First-principles data

compound  space group  method  result
LiRh  P-6m2, #187  r2SCAN meta-GGA  Rh 4d projected DOS at the Fermi level (states/eV per Rh atom) 0.94
wilkmanite (trinickel tetraselenide)  -  r2SCAN meta-GGA  Ni 3d projected DOS at the Fermi level (states/eV per Ni atom) 0.35; Se 4p projected DOS at the Fermi level (states/eV per Se atom) 0.43
CoNi  Pmma  r2SCAN meta-GGA  Co 3d projected DOS at the Fermi level (states/eV per Co atom) 0.50; Ni 3d projected DOS at the Fermi level (states/eV per Ni atom) 0.41
Pu7SeBr12  R-3  r²SCAN+U  Pu 6d projected DOS at the Fermi level (states/eV per Pu atom) 0.11; Pu 5f projected DOS at the Fermi level (states/eV per Pu atom) 0.52; Se 4p projected DOS at the Fermi level (states/eV per Se atom) 0.024; Br 4p projected DOS at the Fermi level (states/eV per Br atom) 0.016
PtAu2Zn3  C2/c, #15  r2SCAN meta-GGA  Pt 5d projected DOS at the Fermi level (states/eV per Pt atom) 0.25; Au 5d projected DOS at the Fermi level (states/eV per Au atom) 0.057; Zn 3d projected DOS at the Fermi level (states/eV per Zn atom) 0.008
Ba5AuIn4  P4/mmm, #123  r2SCAN meta-GGA  Ba 5d projected DOS at the Fermi level (states/eV per Ba atom) 0.57; Au 5d projected DOS at the Fermi level (states/eV per Au atom) 0.034; In 5s projected DOS at the Fermi level (states/eV per In atom) 0.041; In 5p projected DOS at the Fermi level (states/eV per In atom) 0.73
Zr5Sn  Cmmm, #65  r2SCAN meta-GGA  Zr 4d projected DOS at the Fermi level (states/eV per Zr atom) 0.86; Sn 5s projected DOS at the Fermi level (states/eV per Sn atom) 0.022; Sn 5p projected DOS at the Fermi level (states/eV per Sn atom) 0.26
BiAm3O3  C2/m, #12  r2SCAN meta-GGA  Bi 6s projected DOS at the Fermi level (states/eV per Bi atom) 0.029; Bi 6p projected DOS at the Fermi level (states/eV per Bi atom) 0.43; Am 6d projected DOS at the Fermi level (states/eV per Am atom) 0.10; Am 5f projected DOS at the Fermi level (states/eV per Am atom) 1.06; O 2p projected DOS at the Fermi level (states/eV per O atom) 0.096
Ni3Pd2Pt6  P-1  r2SCAN meta-GGA  Ni 3d projected DOS at the Fermi level (states/eV per Ni atom) 0.89; Pd 4d projected DOS at the Fermi level (states/eV per Pd atom) 0.71; Pt 5d projected DOS at the Fermi level (states/eV per Pt atom) 0.80
Zr2FeP  Amm2, #38  r2SCAN meta-GGA  Zr 4d projected DOS at the Fermi level (states/eV per Zr atom) 0.67; Fe 3d projected DOS at the Fermi level (states/eV per Fe atom) 0.73; P 3p projected DOS at the Fermi level (states/eV per P atom) 0.071
La9InSn2  P4/mmm, #123  r2SCAN meta-GGA  La 5d projected DOS at the Fermi level (states/eV per La atom) 1.22; La 4f projected DOS at the Fermi level (states/eV per La atom) 0.13; In 5s projected DOS at the Fermi level (states/eV per In atom) 0.013; In 5p projected DOS at the Fermi level (states/eV per In atom) 0.30; Sn 5s projected DOS at the Fermi level (states/eV per Sn atom) 0.010; Sn 5p projected DOS at the Fermi level (states/eV per Sn atom) 0.21
MoRhSi  Pnma  r2SCAN meta-GGA  Mo 4d projected DOS at the Fermi level (states/eV per Mo atom) 0.47; Rh 4d projected DOS at the Fermi level (states/eV per Rh atom) 0.19; Si 3p projected DOS at the Fermi level (states/eV per Si atom) 0.048
HfTi2Sn  P4/mmm, #123  r2SCAN meta-GGA  Hf 5d projected DOS at the Fermi level (states/eV per Hf atom) 1.20; Ti 3d projected DOS at the Fermi level (states/eV per Ti atom) 1.03; Sn 5s projected DOS at the Fermi level (states/eV per Sn atom) 0.008; Sn 5p projected DOS at the Fermi level (states/eV per Sn atom) 0.17
BaAu6Ge3  R3  r2SCAN meta-GGA  Ba 5d projected DOS at the Fermi level (states/eV per Ba atom) 0.59; Au 5d projected DOS at the Fermi level (states/eV per Au atom) 0.11; Ge 4s projected DOS at the Fermi level (states/eV per Ge atom) 0.054; Ge 4p projected DOS at the Fermi level (states/eV per Ge atom) 0.66
Hf2FeRh  Fm-3m, #225  r2SCAN meta-GGA  Hf 5d projected DOS at the Fermi level (states/eV per Hf atom) 0.43; Fe 3d projected DOS at the Fermi level (states/eV per Fe atom) 0.33; Rh 4d projected DOS at the Fermi level (states/eV per Rh atom) 0.29
La3Y4Ag  P4/mmm  r2SCAN meta-GGA  La 5d projected DOS at the Fermi level (states/eV per La atom) 0.71; La 4f projected DOS at the Fermi level (states/eV per La atom) 0.081; Y 4d projected DOS at the Fermi level (states/eV per Y atom) 0.71; Ag 4d projected DOS at the Fermi level (states/eV per Ag atom) 0.044
Ni6RhZn  P4/mmm, #123  r2SCAN meta-GGA  Ni 3d projected DOS at the Fermi level (states/eV per Ni atom) 0.72; Rh 4d projected DOS at the Fermi level (states/eV per Rh atom) 0.81; Zn 3d projected DOS at the Fermi level (states/eV per Zn atom) 0.009
Ca2Au9Sn  R-3m, #166  r2SCAN meta-GGA  Ca 3d projected DOS at the Fermi level (states/eV per Ca atom) 0.23; Au 5d projected DOS at the Fermi level (states/eV per Au atom) 0.068; Sn 5s projected DOS at the Fermi level (states/eV per Sn atom) 0.045; Sn 5p projected DOS at the Fermi level (states/eV per Sn atom) 0.77
HfCoNiSn  F-43m, #216  r2SCAN meta-GGA  Hf 5d projected DOS at the Fermi level (states/eV per Hf atom) 0.36; Co 3d projected DOS at the Fermi level (states/eV per Co atom) 0.50; Ni 3d projected DOS at the Fermi level (states/eV per Ni atom) 0.49; Sn 5s projected DOS at the Fermi level (states/eV per Sn atom) 0.013; Sn 5p projected DOS at the Fermi level (states/eV per Sn atom) 0.12
Ti4Cr2Ge5  Ibam, #72  r2SCAN meta-GGA  Ti 3d projected DOS at the Fermi level (states/eV per Ti atom) 0.94; Cr 3d projected DOS at the Fermi level (states/eV per Cr atom) 0.86; Ge 4s projected DOS at the Fermi level (states/eV per Ge atom) 0.023; Ge 4p projected DOS at the Fermi level (states/eV per Ge atom) 0.13
Hf3Pt12Cu  P4/mmm, #123  r2SCAN meta-GGA  Hf 5d projected DOS at the Fermi level (states/eV per Hf atom) 0.19; Pt 5d projected DOS at the Fermi level (states/eV per Pt atom) 0.55; Cu 3d projected DOS at the Fermi level (states/eV per Cu atom) 0.49
Ca4PdGe  C2/c, #15  r2SCAN meta-GGA  Ca 3d projected DOS at the Fermi level (states/eV per Ca atom) 0.35; Pd 4d projected DOS at the Fermi level (states/eV per Pd atom) 0.095; Ge 4s projected DOS at the Fermi level (states/eV per Ge atom) 0.017; Ge 4p projected DOS at the Fermi level (states/eV per Ge atom) 0.34
Ta5W  P4/mmm, #123  r2SCAN meta-GGA  Ta 5d projected DOS at the Fermi level (states/eV per Ta atom) 0.86; W 5d projected DOS at the Fermi level (states/eV per W atom) 0.87
Na4V2(PO4)3  Cc, #9  r²SCAN+U  V 3d projected DOS at the Fermi level (states/eV per V atom) 2.43; P 3p projected DOS at the Fermi level (states/eV per P atom) 0.011; O 2p projected DOS at the Fermi level (states/eV per O atom) 0.059
La4CoNi2  C2/m  r2SCAN meta-GGA  La 5d projected DOS at the Fermi level (states/eV per La atom) 0.69; La 4f projected DOS at the Fermi level (states/eV per La atom) 0.071; Co 3d projected DOS at the Fermi level (states/eV per Co atom) 0.49; Ni 3d projected DOS at the Fermi level (states/eV per Ni atom) 0.19
ordered Zr0.8Ti0.2N  I4/m, #87  r2SCAN meta-GGA  Zr 4d projected DOS at the Fermi level (states/eV per Zr atom) 0.45; Ti 3d projected DOS at the Fermi level (states/eV per Ti atom) 1.25; N 2p projected DOS at the Fermi level (states/eV per N atom) 0.11
Ca2Ir2ZnIn3  Cm, #8  r2SCAN meta-GGA  Ca 3d projected DOS at the Fermi level (states/eV per Ca atom) 0.28; Ir 5d projected DOS at the Fermi level (states/eV per Ir atom) 0.50; Zn 3d projected DOS at the Fermi level (states/eV per Zn atom) 0.014; In 5s projected DOS at the Fermi level (states/eV per In atom) 0.057; In 5p projected DOS at the Fermi level (states/eV per In atom) 0.46
ScZrPt4Si2  Amm2, #38  r2SCAN meta-GGA  Sc 3d projected DOS at the Fermi level (states/eV per Sc atom) 0.32; Zr 4d projected DOS at the Fermi level (states/eV per Zr atom) 0.43; Pt 5d projected DOS at the Fermi level (states/eV per Pt atom) 0.19; Si 3p projected DOS at the Fermi level (states/eV per Si atom) 0.25
PrRhSn  P-62m, #189  r2SCAN meta-GGA  Pr 5d projected DOS at the Fermi level (states/eV per Pr atom) 0.84; Rh 4d projected DOS at the Fermi level (states/eV per Rh atom) 0.62; Sn 5s projected DOS at the Fermi level (states/eV per Sn atom) 0.023; Sn 5p projected DOS at the Fermi level (states/eV per Sn atom) 0.72
MgCuAl3  P2_1/m, #11  r2SCAN meta-GGA  Cu 3d projected DOS at the Fermi level (states/eV per Cu atom) 0.077; Al 3p projected DOS at the Fermi level (states/eV per Al atom) 0.25
CaYZn3  Cmcm, #63  r2SCAN meta-GGA  Ca 3d projected DOS at the Fermi level (states/eV per Ca atom) 0.74; Y 4d projected DOS at the Fermi level (states/eV per Y atom) 1.52; Zn 3d projected DOS at the Fermi level (states/eV per Zn atom) 0.011
HfZr2InC  P4/mmm, #123  r2SCAN meta-GGA  Hf 5d projected DOS at the Fermi level (states/eV per Hf atom) 0.65; Zr 4d projected DOS at the Fermi level (states/eV per Zr atom) 0.75; In 5s projected DOS at the Fermi level (states/eV per In atom) 0.001; In 5p projected DOS at the Fermi level (states/eV per In atom) 0.032; C 2p projected DOS at the Fermi level (states/eV per C atom) 0.044